DFT results

MACE-MPA-0 (machine-learned potential) run on Pb2TiSnO6 (R3m) finished: volume of the unit cell (hexagonal axes) = 405.9 Å³, number of formula units Z = 3
MACE-MPA-0 (machine-learned potential) run on BaRhTeO6 (P312) finished: volume of the unit cell (Z = 1) = 143.7 Å³
PET-OMAD-S (machine-learned potential) run on CSi2 (P3m1) finished: volume of the unit cell (Z = 4) = 154.8 Å³, volume per atom = 12.90 Å³
DFT-r2SCAN run on ordered Al0.25Ga0.75O (C2) finished: volume of the unit cell = 211.5 Å³, number of atoms in the cell = 16
DFT-r2SCAN run on Al8P7As (Cm) finished: volume of the unit cell = 664.4 Å³, number of formula units Z = 2
DFT-r2SCAN run on Ba2La2Se5 (Cmce) finished: volume of the unit cell (Z = 4) = 1106 Å³, volume per atom = 30.72 Å³
PET-OMat-S+D3(BJ) (machine-learned potential) run on pyrochlore cadmium pyroantimonate finished: volume of the unit cell (88 atoms) = 1118 Å³
MACE-MPA-0 (machine-learned potential) run on Li6MgO4 (P63mc) finished: volume of the unit cell = 206.6 Å³, number of atoms in the cell = 22
DFT-r2SCAN run on TaAl2 (Cmcm) finished: volume of the unit cell (12 atoms) = 194.0 Å³, volume per atom = 16.17 Å³
DFT-PBE run on molybdenum monophosphide (P63/mmc) finished: volume of the unit cell = 58.19 Å³, number of formula units Z = 2
DFT-PBEsol run on Zr3Te2Se (R32) finished: volume of the unit cell (hexagonal axes, 18 atoms) = 397.5 Å³
PET-MAD-S 1.6 (machine-learned potential) run on MgHg2O3 (P-3m1) finished: volume of the unit cell (Z = 1) = 75.78 Å³
DFT-r2SCAN run on ZrPd5 (Cmmm) finished: volume of the unit cell (Z = 2) = 188.3 Å³
GFN1-xTB (tight binding) run on SiSn (P63/mmc) finished: volume of the unit cell = 75.97 Å³, number of formula units Z = 2, volume per atom = 18.99 Å³
HSE12 run on LaTaC2 (R-3m) finished: volume of the unit cell (hexagonal axes, 12 atoms) = 173.7 Å³, volume per atom = 14.48 Å³
r²SCAN+SOC run on NbW4 (C2/m) finished: volume of the unit cell = 162.5 Å³, number of formula units Z = 2, volume per atom = 16.25 Å³
DFT-r2SCAN run on ScHfPSe (R3m) finished: volume of the unit cell (hexagonal axes, 12 atoms) = 232.1 Å³, volume per atom = 19.34 Å³
DFT-r2SCAN run on LaAuZn2Ge (I4mm) finished: volume of the unit cell (10 atoms) = 201.7 Å³
vdW-DF-C09 run on Tl4Ga4SSe7 (Pm) finished: volume of the unit cell = 439.1 Å³, number of formula units Z = 1, volume per atom = 27.45 Å³
DFT-r2SCAN run on hexagonal lanthanum oxysulphide finished: volume of the unit cell (5 atoms) = 99.35 Å³
DFT-r2SCAN run on GaAl3InSb5 (Cm) finished: volume of the unit cell = 609.0 Å³, number of formula units Z = 2, volume per atom = 30.45 Å³
DFT-r2SCAN run on antimony orthophosphate (Cmcm) finished: volume of the unit cell (Z = 4) = 332.9 Å³, volume per atom = 13.87 Å³
BEEF-vdW run on Hf3ZrC2N2 (Pmm2) finished: volume of the unit cell (8 atoms) = 98.24 Å³
PET-OMat-S (machine-learned potential) run on TaCoAl2 (I4/mmm) (remark: not the ground state) finished: volume of the unit cell = 118.6 Å³, number of formula units Z = 2, volume per atom = 14.82 Å³
DFT-r2SCAN run on La2Pd2GeP (P-6m2) finished: volume of the unit cell (6 atoms) = 132.9 Å³
r²SCAN+SOC run on LaAuMgSb2 (P3m1) finished: volume of the unit cell = 149.8 Å³, number of formula units Z = 1
r²SCAN+rVV10 run on CdZnTe2 (P-4m2) finished: volume of the unit cell = 124.9 Å³, number of formula units Z = 1, volume per atom = 31.22 Å³
GAM run on LiGeBiSe3 (P3m1) finished: volume of the unit cell (Z = 1) = 164.2 Å³
optPBE-vdW run on Y3Ag4Al2 (C2/m) finished: volume of the unit cell (Z = 2) = 398.2 Å³
SevenNet-0 (machine-learned potential) run on zinc-blende GaAs (F-43m) finished: volume of the unit cell = 190.2 Å³, number of atoms in the cell = 8
PET-OMat-S (machine-learned potential) run on ordered W0.5Mo0.5O3 (Pmm2) finished: volume of the unit cell = 114.6 Å³, number of atoms in the cell = 8
rev-vdW-DF2 run on Th2SeS3 (Pmc21) finished: volume of the unit cell = 274.8 Å³, number of formula units Z = 2